calcium-ferrite-type CaGa2O4 [Pnma, orthorhombic] was studied in r2SCAN0, where its volume of the unit cell (28 atoms) equals 281.4 Å³ and its volume per atom equals 10.05 Å³.

L12 CoNi3 [Pm-3m, cubic] was studied in HSE06 hybrid DFT, where its cell volume V equals 44.26 Å³ and its number of formula units Z equals 1.

Within r2SCAN meta-GGA, Sc3O4 [P-3] is found to have a unit cell volume of 775.5 Å³ and a number of atoms in the cell of 63.

GeSi2Sn [Pmm2, orthorhombic] was studied in rev-vdW-DF2, where its cell volume V equals 99.39 Å³ and its number of atoms in the cell equals 4.